DFT results

With PET-OMAD-S (machine-learned potential), we obtain for W2IrNi (P4/mmm) a softest optical mode frequency at q = 0 (negative if unstable) of 112.0 cm-1, an average linear thermal expansion coefficient at room temperature of 7.059 ppm/K, a mode-averaged Grüneisen parameter at room temperature of 2.187, a CP(T = 300 K) of 96.80 J/(mol K) and a third-law entropy at 298.15 K of 140.56 J/(mol K). Calculations on TaZrC2 (Pmmn) with PBEsol yield a softest optical mode frequency at q = 0 (negative if unstable) of 120.2 cm-1, an average linear thermal expansion coefficient at room temperature of 5.541 ppm/K, a mode-averaged Grüneisen parameter at room temperature of 1.814, a CP(T = 300 K) of 75.52 J/(mol K) and a third-law entropy at 298.15 K of 74.48 J/(mol K).